Calculated properties

DFT (r2SCAN) gives NaFrH₂ (space group P4/nmm, No. 129) a cell volume V (8 atoms) of 187.4 Å³ and a volume per atom of 23.42 Å³.
DFT-PBEsol gives Tl₂S (space group P3̄m1, No. 164) (remark: doubtful: it relaxed to a cell whose proportions differ from the given one's by over 8%) a cell volume of 87.55 Å³, a number of formula units Z of 1 and a volume per atom of 29.18 Å³.
r²SCAN+rVV10 predicts that β-PtI₂ has a unit cell volume of 388.3 Å³ and a number of atoms in the cell of 12.
DFT-PBEsol predicts that NiPt₂Co₅ (space group R3m, No. 160) has a cell volume (hexagonal axes) of 285.9 Å³ and a number of formula units Z of 3.
DFT-PBEsol gives In₂BNAs₂ (space group P3m1, No. 156) a volume of the conventional unit cell of 112.4 Å³ and a number of formula units Z of 1.
r²SCAN+D3(BJ) predicts that La2PBr2 (space group C2/m) has a unit cell volume of 315.0 Å³ and a number of formula units Z of 2.
PET-OMat-S (machine-learned potential) predicts that ZrNbCN (space group P4/mmm, No. 123) has a unit cell volume of 47.31 Å³ and a number of formula units Z of 1.
DFT (LDA) gives hcp Nb (space group P63/mmc) a unit cell volume (2 atoms) of 35.09 Å³.
DFT (r2SCAN) gives SnPdPr (space group P6̄2m, No. 189) a unit cell volume (Z = 3) of 211.0 Å³.
PET-OMat-S (machine-learned potential) gives GaZn₂V (space group P4/mmm, No. 123) a conventional cell volume of 56.84 Å³ and a number of atoms in the cell of 4.
DFT (r2SCAN) predicts that K₂PoF₆ (space group P3̄1m, No. 162) has a conventional cell volume of 174.7 Å³ and a number of formula units Z of 1.
N12 predicts that Ba₃As₂ (space group P3̄m1, No. 164) has a volume of the conventional unit cell (5 atoms) of 183.7 Å³ and a volume per atom of 36.73 Å³.
DFT-PBEsol gives LaSi2 (space group I4/mmm) a volume of the conventional unit cell (Z = 2) of 147.3 Å³.
DFT (r2SCAN) gives WVN (space group Cm, No. 8) a volume of the conventional unit cell of 205.4 Å³, a number of formula units Z of 6 and a volume per atom of 11.41 Å³.
DFT (r2SCAN) gives PbInAlF6 (space group P312) a conventional cell volume (9 atoms) of 158.2 Å³.
MACE-MPA-0 (machine-learned potential) predicts that LuYO₃ (space group R3̄, No. 148) has a unit-cell volume (hexagonal axes, Z = 6) of 427.5 Å³.
DFT-PBEsol gives Cr₂Ta₄N₃ (space group C2/m, No. 12) a unit cell volume of 215.0 Å³ and a number of atoms in the cell of 18.
DFT (r2SCAN) predicts that GaCoB (space group C2/m, No. 12) has a volume of the unit cell of 527.0 Å³ and a number of formula units Z of 16.
SevenNet-0 (machine-learned potential) predicts that Zn₃Mg₂O₅ (space group Imm2, No. 44) has a unit cell volume of 247.6 Å³, a number of formula units Z of 2 and a volume per atom of 12.38 Å³.
r²SCAN+rVV10 gives Ni₂Sc₃Si₃ (space group Cmcm, No. 63) a unit cell volume (Z = 4) of 495.7 Å³.
DFT (r2SCAN) gives ScNd₂Si₂ (space group P4/mbm, No. 127) a unit-cell volume (Z = 2) of 241.8 Å³.
DFT (r2SCAN) gives SnBeAc₂O₆ (space group R3̄, No. 148) a unit cell volume (hexagonal axes, 30 atoms) of 369.6 Å³ and a volume per atom of 12.32 Å³.
DFT-PBE predicts that orthorhombic ZnSiN2 (space group Pna21) has a cell volume (Z = 4) of 169.1 Å³.
PET-OMat-S+D3(BJ) (machine-learned potential) gives InSbSe2Te (space group R3m) a conventional cell volume (hexagonal axes) of 411.7 Å³ and a number of formula units Z of 3.